First-principles data

PbCl2-type ThS2 in Pnma
functional: r2SCAN+rVV10, corrected for spin-orbit coupling
enthalpy of formation: -2.33 eV atom⁻¹
expt.: formation enthalpy = -626.3 kJ/mol (298 K)

LiNaAg₂I₄ in I-42m, #121
functional: r2SCAN+rVV10
enthalpy of formation: -1.00 eV atom⁻¹

NaCoRuCl₆ in C2, #5
functional: r2SCAN+U
enthalpy of formation: -1.14 eV atom⁻¹

Mg₂FeRh₄Ge in P4/mmm, #123
functional: r²SCAN
enthalpy of formation: -0.54 eV atom⁻¹